Ag2 In1 S3 [Fdd2, #43] was studied in r2SCAN, where its S 3p-band center vs. EF (occupied states) equals -2.84 eV.

B19 WIr ((001) plane strained biaxially by +1.6%, remaining dimensions unchanged) was studied in PBEsol, where its mean density of states in a window of roughly ±0.2 eV centred on EF equals 0.617 states/eV per atom, its average Fermi velocity equals 5.765 10⁵ m/s, its total energy per atom referenced to zero strain equals 19.82 meV/atom and its mean in-plane normal stress in the tension-positive convention equals 13.12 GPa.

C13H16ClCuN3O3 [P-1, #2] was studied in r2SCAN+rVV10, where its closest H–Cl contact distance equals 2.11 Å.

Ca1 Mo1 Na2 O4 [Pmn2_1, #31] was studied in r2SCAN, where its G equals 29 GPa and its tensile modulus equals 77 GPa.

Within r2SCAN, ZrCoZn2 [Pmmn] is found to have a density of electronic states at εF of 0.59 per eV per atom.

Y-site Ce in Mo3 O12 Y2 [Pba2, #32] (Wyckoff position 4c at (0.01, 0.19, 0)) was studied in r2SCAN with HSE06 band edges, where its (0/+) level relative to the valence band maximum equals 2.70 eV and its (0/+) level's depth below the conduction band minimum equals 2.33 eV.

Within r2SCAN, Au2 C1 N1 Nb4 [P-3m1, #164] is found to have a η of the EFG at C of 0.00, an electric field gradient Vzz at N of -0.14 ×10²¹ V/m², a η of the EFG at N of 0.00, a magnitude of e²qQ/h at the N site of 0.067 MHz and a highest NQR transition frequency for N of 0.050 MHz.

Hf2 S6 Ti1 [C2/m, #12] was studied in r2SCAN with spin–orbit coupling (remark: The undoped crystal's own electrons and holes change the coefficient by 10 μV/K or more up to 10¹⁸ per cm³ at 600 K and up to 10¹⁹ at 900 K, and the second set's often at heavier doping and lower temperature too. Those values hang on the gap, and on giving electrons and holes the same relaxation time. r2SCAN usually makes a gap too narrow. HSE06 gives these bands a gap of 1.28 eV), where its undoped electrical conductivity over relaxation time at 600 K equals 0.018 ×10¹⁸ per Ω m s and its undoped electrical conductivity over relaxation time at 900 K equals 0.30 ×10¹⁸ per Ω m s.

Ca2 F8 Ru1 [C2/m, #12] was studied in r2SCAN (remark: has imaginary modes), where its most imaginary phonon frequency equals -43 cm-1, its phonon cut-off frequency ν_max equals 722 cm-1 and its maximum longitudinal phonon frequency at the Gamma point equals 722 cm-1.

Within r2SCAN, Al1 Ga5 In2 [P-1, #2] is found to have a magnitude of e²qQ/h at the Al site of 8.49 MHz and a highest NQR transition frequency for Al of 2.54 MHz.

Within PET-MAD-S 1.6 (machine-learned potential), Cd1 Cs1 F4 Tl1 [I4mm, #107] (at the lattice parameters of CsMgTlF4) is found to have a lowest ω_opt(Γ) (< 0 if imaginary) of -41.08 cm-1.

Within r2SCAN shifted to the HSE06 gap, B5 F3 O7 Sn1 [Cmc2_1, #36] is found to have a refractive index at 589 nm for light polarized along a of 1.70, a b-axis refractive index at 589 nm of 1.62 and an index of refraction along c at a wavelength of 589 nm of 1.69.

Be1 Cr1 Dy3 S7 [P6_3, #173] was studied in r2SCAN, where its rms atomic displacement of dysprosium per Cartesian direction at 298 K equals 0.088 Å, its rms atomic displacement of beryllium per Cartesian direction at 298 K equals 0.094 Å, its rms atomic displacement of chromium per Cartesian direction at 298 K equals 0.074 Å and its rms atomic displacement of sulfur per Cartesian direction at 298 K equals 0.085 Å.

A neutral Zn antisite on the Ge site in Au1 Ba1 Ge1 Zn2 [I4mm, #107] (25-atom simulation cell, with respect to the elemental phases) was studied in r2SCAN, where its formation energy equals 0.68 eV.

Within r2SCAN, Hf3Co2Ni3 [P-62m] is found to have a volume of 14.4 Å³/atom.

Ba5 Se4 Te1 [Immm, #71] (at the lattice parameters of Pb5Se4Te) was studied in MN15, where its calculated band gap equals 2.88 eV.